Calculated properties

Cu₃Au₄Fe in Pmmm by PBEsol -> volume per atom 14.4 Å³ per atom